DFT results

La6P2Se3S (space group C2, no. 5); vdW-DF-C09 (remark: doubtful: it includes the strain energy of another functional's geometry); mixing enthalpy with respect to Immm La3PSe2 and Immm La3PS2: 3.274 meV atom⁻¹